First-principles data

r2SCAN predicts that Ni$_6$Ge$_2$B (P$\bar{6}$2m, #189) has an orbital-resolved DOS at E$_F$ for Ni 3d (eV⁻¹ per Ni atom) of 0.51, an orbital-resolved DOS at E$_F$ for Ge 4s (eV⁻¹ per Ge atom) of 0.065, an orbital-resolved DOS at E$_F$ for Ge 4p (eV⁻¹ per Ge atom) of 0.27 and an orbital-resolved DOS at E$_F$ for B 2p (eV⁻¹ per B atom) of 0.24.